We ran DFT-r2SCAN on L12 Pt$_{3}$Ag (Pm$\bar{3}$m, No. 221) (remark: with spin-orbit coupling) and found that its energy relative to competing phases is 56 meV per atom.

When intermetallic Ca$_{3}$Ni$_{4}$In$_{2}$ (C2/m, No. 12) is calculated with DFT-r2SCAN, the Ca 3d partial density of states at the Fermi level per eV per Ca atom is 0.29, the Ni 3d partial density of states at the Fermi level per eV per Ni atom is 0.70, the In 5s partial density of states at the Fermi level per eV per In atom is 0.057 and the In 5p partial density of states at the Fermi level per eV per In atom is 0.75.

When Li2CaPaSe4 (I-4m2) is calculated with DFT-r2SCAN, the effective mass of electrons in the (001) plane is 0.70 m_0 and the effective mass of electrons along the crystallographic c axis is 3.5 m_0.

We ran r2SCAN+rVV10 on amorphous Ge30Te57Se13 (remark: a learned potential made the glass; this method failed its lab check; its conductivities tend to be low) and found that its Allen-Feldman thermal conductivity at 100 K is 0.125 W/(m·K), its Allen-Feldman thermal conductivity at 150 K is 0.130 W/(m·K), its Allen-Feldman thermal conductivity at 200 K is 0.131 W/(m·K), its Allen-Feldman thermal conductivity at 250 K is 0.132 W/(m·K), its Allen-Feldman thermal conductivity at 400 K is 0.133 W/(m·K) and its Allen-Feldman thermal conductivity at 500 K is 0.133 W/(m·K).

We ran DFT-r2SCAN on Sc8O3N5 (R-3m) and found that its bulk modulus K is 205 GPa.

When Ca$_{5}$Nb$_{4}$O$_{15}$ (calcium niobium oxide) (P$\bar{3}$m1, No. 164) is calculated with DFT-HSE06, the computed electronic band gap is 4.04 eV.

We ran DFT-r2SCAN on PdRuMoO$_{6}$ (palladium ruthenium molybdenum oxide) (P1, No. 1) and found that its computed electronic band gap is 0.00 eV.

We ran DFT-r2SCAN on Ca$_{2}$Rh$_{3}$Ir$_{2}$B$_{4}$ (calcium rhodium iridium boride) (Fmmm, No. 69) and found that its average interband ε₂ between 800 and 2500 nm is 19.

We ran DFT-r2SCAN on intermetallic Mg$_{4}$Pt$_{3}$Au (P4/mmm, No. 123) and found that its Pt 5d partial density of states at the Fermi level per eV per Pt atom is 0.12 and its Au 5d partial density of states at the Fermi level per eV per Au atom is 0.052.

We ran DFT-r2SCAN on NiPd2Cu (P4/mmm) and found that its unscreened intraband plasma energy is 6.24 eV, its plasmonic figure of merit −ε′/ε″ at 633 nm is 0.69, its percentage of solar radiation absorbed by an opaque slab is 30 %, its visible transmittance T$_{vis}$ at a film thickness of 10 nm is 25 %, its width of the hyperbolic region is 0.00 eV and its average interband ε₂ between 800 and 2500 nm is 37.

We ran DFT-r2SCAN on Mg$_{2}$MnTiN$_{4}$ (magnesium manganese titanium nitride) (P2/m, No. 10) and found that its spacing between the uppermost valence band and the next one of like spin is 0.00 eV.

When Sr$_{4}$Ga(CN$_{2}$)N$_{3}$ (P2$_{1}$/c, No. 14) is calculated with DFT-r2SCAN, the formation enthalpy is -0.88 eV atom⁻¹.

When intermetallic V$_{5}$CoPt$_{4}$ (P4/mmm, No. 123) is calculated with DFT-r2SCAN (remark: metallic, and in good metals electrons carry most of the heat), the B/G ratio is 1.73, the longitudinal speed of sound is 5.31 km/s, the transverse elastic wave velocity v$_{t}$ is 3.03 km/s, the v$_{m}$ is 3.37 km/s, the Debye temperature θ$_{D}$ is 419 K and the theoretical minimum κ$_{L}$ is 1.1 W/(m·K).

When C$_{12}$H$_{10}$ClN$_{3}$O$_{4}$ (P$\bar{1}$, No. 2) is calculated with r2SCAN+rVV10, the distance to the convex hull is 347 meV per atom, the E$_{coh}$ is 4.98 eV atom⁻¹ and the ρ$_{calc}$ is 1.68 g/cm^3.

We ran DFT-HSE06 on intermetallic Ca$_{3}$Pd$_{2}$Sn$_{3}$ (C2/m, No. 12) and found that its density of states N(E) averaged over approximately E$_{F}$ ± 0.2 eV is 0.347 states/eV per atom.

We ran r2SCAN+rVV10 with HSE06 band edges on the orthorhombic PbO(100)/perovskite YScO$_{3}$(110) heterojunction and found that its valence band offset E$_{v}$(PbO) − E$_{v}$(YScO$_{3}$) is 0.660 eV and its conduction band offset E$_{c}$(PbO) − E$_{c}$(YScO$_{3}$) is -2.74 eV.

We ran r2SCAN with the gap of HSE06, with independent particles on ordoñezite (ZnSb$_{2}$O$_{6}$) (gap: HSE06, wavelength: 275, period: 100, width: 30, height: 150) and found that its optical constant n of the film at a wavelength of 275 nm is 2.21 and its Im(ñ) of the film at 275 nm is 0.20.

When P63/mmc Mg(0001) on P6/mmm HfB2(0001) is calculated with r2SCAN+rVV10, the work of separation W$_{sep}$ is 4.22 J m-2, the shortest distance across the interface is 2.49 angstrom and the contact potential difference (CPD) is -2.36 eV.

We ran HSE06+D3 on BiSeCl (Pnma) and found that its formation enthalpy is -0.74 eV atom⁻¹.

When intermetallic TaZrMo$_{4}$ (F$\bar{4}$3m, No. 216) is calculated with DFT-r2SCAN, the ρ$_{calc}$ is 10.32 g/cm^3, the mean nearest-neighbour distance is 2.802 angstrom, the cell parameter a is 7.501 angstrom and the avg. NN distance at the Ta site (16 neighbors) is 3.144 angstrom.

We ran DFT-HSE06 on a Cd vacancy defect (VCd) in Mg$_{2}$HgCdS$_{4}$ (magnesium mercury cadmium sulfide) (I$\bar{4}$2m, No. 121) (remark: further charges may be stable) and found that its (4+/2+) defect level above the top of the valence band is 0.23 eV, its (4+/2+) defect level below the bottom of the conduction band is 2.36 eV, its (2+/0) defect level above the top of the valence band is 0.85 eV, its (2+/0) defect level below the bottom of the conduction band is 1.73 eV, its (0/2-) defect level above the top of the valence band is 1.42 eV and its (0/2-) defect level below the bottom of the conduction band is 1.17 eV.

We ran PET-OMat-S (machine-learned potential) on Sn$_{7}$S$_{2}$Se$_{2}$Te$_{3}$ (R$\bar{3}$m, No. 166) (-2.4% biaxial strain in the (0001) plane) and found that its E$_{strain}$ is 4.923 meV per atom and its direction-averaged in-plane stress σ$_{ip}$ (positive for tension) is -1.174 GPa.

When Pd$_{4}$Cu$_{3}$Si (palladium copper silicide) (I4/mmm, No. 139) is calculated with DFT-r2SCAN, the nearest-neighbour Pd–Cu distance is 2.55 angstrom and the nearest-neighbour Pd–Si distance is 2.55 angstrom.

We ran r2SCAN+U on a learned potential's paths on Ag diffusion via vacancies in 2H-AgCoO$_{2}$ (ion charge: 1, path: the easiest) and found that its diffusion barrier is 0.62 eV.